Computed values

Y3SbO3 in C2/m by DFT (r2SCAN) -> effective electron mass at 5° to the [101] direction 1.9 mₑ, electron effective mass along the b axis 2.8 mₑ, effective electron mass at 2° to the [10−1] direction 8.0 mₑ
CsLiHfSe3 in Cmcm by r²SCAN+rVV10 -> effective mass of electrons along the crystallographic a axis 0.36 mₑ, electron effective mass me* along the c direction 0.36 mₑ